| formula | space group | method | remark | result |
|---|---|---|---|---|
| orthorhombic LaGaO₃ | - | PBE | - | magnetic moment per formula unit 0.00 μB |
| MnRuCoSn intermetallic | F-43m | HSE12s | other calculations of this phase find no net moment | magnetic moment 5.39 μB/formula unit |
| Hf3P4 | P4/nmm | r²SCAN+rVV10 | - | total magnetic moment 0.00 μB per formula unit |
| bismuth copper manganese oxide BiCu₃Mn₄O₁₂ | Im-3 | r2SCAN | - | total spin moment 10.0 μB/formula unit |